We ran DFT-r2SCAN on rhombohedral InVTi6 (R-3m) and found that its states at the Fermi level is 0.71 per eV per atom.
We ran DFT-r2SCAN on AgZn2GaSe4 (I-42m) and found that its mean Bader charge (Ag) is 0.31 e, its mean Bader charge (Zn) is 0.84 e, its mean Bader charge (Ga) is 1.10 e and its mean Bader charge (Se) is -0.77 e.
When the Nb(Y) defect in melt-quenched amorphous Y0.4O0.6 (site-averaged value, E_F = E_v, elemental references Nb (A2, bcc) and Y (A3, hcp)) is calculated with DFT-r2SCAN (remark: the same calculation in HSE06 failed its lab check; a learned potential made the glass), the formation energy (charge +2) is -2.40 eV, the formation energy (charge +1) is 0.57 eV, the formation energy (charge 0) is 4.12 eV and the formation energy (charge -1) is 7.79 eV.
We ran PET-MAD-S 1.6 (machine-learned potential) on monoclinic LiRb3Cs2F6 (C2) and found that its energy of formation is -2.83 eV/atom.
We ran r2SCAN shifted to the HSE06 gap on orthorhombic Ti2NdLiO6 (Pmc21) and found that its refractive index at 589 nm (along a) is 2.22, its refractive index at 589 nm (along b) is 2.29 and its refractive index at 589 nm (along c) is 2.19.
We ran DFT-HSE06 on SeO2 (P212121) and found that its electronic permittivity is 3.80, its refractive index is 1.95, its birefringence is 0.272, its reflectance below the gap is 0.104 and its electronic polarisability is 4.95 Å³ per formula unit. In experiments on SeO2 (P42/mbc), the refractive index is 1.76 (at 589 nm) and the size of the birefringence is 0.03 (at 589 nm).
We ran r2SCAN+U on tetragonal MoFe2O6 (P42/mnm) and found that its density is 5.26 g/cm³ and its energy above competing phases is 43 meV/atom.
When tetragonal SnBeSb2 (I-42d) is calculated with the study of doping limits (r2SCAN+rVV10, against HSE06's band edges), the n-type doping limit below the conduction-band bottom is -0.14 eV and the p-type doping limit above the valence-band top is -0.35 eV.
We ran r2SCAN with spin–orbit coupling on holes in CsH5P2O6 (C2/c) (remark: The holes are so heavy that they may hop rather than move in bands, which the calculation assumes) and found that its Seebeck coefficient at 600 K (doping 1e+18 per cm³) is 795 μV/K, its Seebeck coefficient at 600 K (doping 1e+19 per cm³) is 597 μV/K, its Seebeck coefficient at 600 K (doping 1e+20 per cm³) is 398 μV/K and its Seebeck coefficient at 600 K (doping 1e+21 per cm³) is 200 μV/K.
When monoclinic SnTe2 (P21/m) is calculated with r2SCAN+rVV10, the elastic constant (C44) is 26.7 GPa, the elastic constant (C55) is 19.4 GPa, the elastic constant (C66) is 20.4 GPa, the elastic constant (C15) is 13.5 GPa, the elastic constant (C25) is 9.2 GPa and the elastic constant (C35) is -1.0 GPa.
When orthorhombic VAg5O4F2 (Amm2) is calculated with DFT-r2SCAN, the hole mass (along c) is 1.6 m_e, the hole mass (along a) is 1.7 m_e and the hole mass (along b) is 33 m_e.
When orthorhombic Sc6Ni3RhCo2 (Immm) is calculated with SevenNet-l3i5 (machine-learned potential), the energy of formation is -0.57 eV/atom.
When Nb2O5 (P21/m) is calculated with r2SCAN+rVV10 and r2SCAN, the electron Frohlich coupling is 2.42, the electron polaron binding is 196 meV, the electron polaron mass is 2.2 m_e, the hole Frohlich coupling is 3.81, the hole polaron binding is 319 meV and the hole polaron mass is 8.4 m_e.
When trigonal CuTiB (P-3m1) ((0001)-plane biaxial strain: -1.5%) is calculated with DFT-r2SCAN, the strain normal to the (0001) plane is 1.305 %.
We ran HSE06 with spin–orbit coupling on holes in tetragonal CuAg2PTe4 (I-4) and found that its highest power factor over relaxation time (300 K) is 5.9 ×10¹⁰ W/(m K² s), its highest power factor over relaxation time (600 K) is 21 ×10¹⁰ W/(m K² s) and its highest power factor over relaxation time (900 K) is 38 ×10¹⁰ W/(m K² s).
We ran DFT-r2SCAN on Ca2Pd3AuSn4 (P-4m2) and found that its mean Bader charge (Ca) is 1.46 e, its mean Bader charge (Pd) is -0.93 e, its mean Bader charge (Au) is -0.96 e and its mean Bader charge (Sn) is 0.21 e.